DFT results

## In4AlN3Sb2 (space group Cm)
LDA results
remark: doubtful: it includes the strain energy of another functional's geometry
ΔEf: -0.15 eV/atom